r2SCAN meta-GGA run on NdCu4Au in F-43m finished: heat of formation = -0.30 eV atom⁻¹
r2SCAN+D3(BJ)-ATM run on Zn2SnSe4 in P-42m finished: heat of formation = -0.64 eV atom⁻¹
SevenNet-l3i5 (machine-learned potential) run on ScAgOSe in P4/nmm finished: heat of formation = -1.75 eV atom⁻¹
r2SCAN meta-GGA run on RuB in P63/mmc finished: heat of formation = -0.29 eV atom⁻¹
r2SCAN+rVV10 run on CuPd3O4 in Pmna finished: heat of formation = -0.69 eV atom⁻¹
r2SCAN meta-GGA run on Ni3Si0.5Ga0.5 in Pm-3m, random alloy finished: heat of formation = -0.36 eV atom⁻¹
r2SCAN meta-GGA run on La2GaSi in P21/m finished: heat of formation = -0.78 eV atom⁻¹
r2SCAN meta-GGA run on SrPt2Ga3 in P6/mmm finished: heat of formation = -0.71 eV atom⁻¹
r2SCAN+rVV10 run on Cu3SnS8 in R-3 finished: heat of formation = -0.21 eV atom⁻¹
r2SCAN+rVV10 run on Cs2Sr3I8 in C2/m finished: heat of formation = -1.87 eV atom⁻¹
PET-OMAD-S (machine-learned potential) run on PtSiGe in P4/nmm, 1 + 1 superlattice finished: heat of formation = -0.44 eV atom⁻¹
HSE06 hybrid DFT run on Pb4MgS4Se in R-3m finished: heat of formation = -0.73 eV atom⁻¹